Computed values

LaFeGe₃ [I4mm, no. 107] was studied in DFT (r2SCAN), where its highest mode slope equals 5.2 cm-1/GPa, its highest mode Gruneisen parameter equals 1.54, its least Gruneisen parameter of modes from 50 cm-1 equals 0.8 and its bulk modulus equals 86 GPa.

Bi₂Sb₂S₃ [R3̄m, no. 166] was studied in r2SCAN+rVV10, where its highest mode slope equals 1.4 cm-1/GPa, its highest mode Gruneisen parameter equals 0.16, its least Gruneisen parameter of modes from 50 cm-1 equals -0.33 and its bulk modulus equals 29 GPa.

L12 YPd₃ [Pm3̄m, no. 221] was studied in DFT (r2SCAN), where its highest mode slope equals 3.3 cm-1/GPa, its highest mode Gruneisen parameter equals 2.47, its least Gruneisen parameter of modes from 50 cm-1 equals 2.2 and its bulk modulus equals 137 GPa.

Within r2SCAN+rVV10, CdZnSe2 [P3m1] is found to have a highest mode slope of 5.9 cm-1/GPa, a highest mode Gruneisen parameter of 1.62, a least Gruneisen parameter of modes from 50 cm-1 of 1.0 and a bulk modulus of 58 GPa.